Simulation summary

1. Ba<sub>2</sub>Pt<sub>6</sub>ZnSi (space group R-3m, rhombohedral): r²SCAN resistivity–mean free path product along the worst axis 159 ×10⁻¹⁶ Ω m²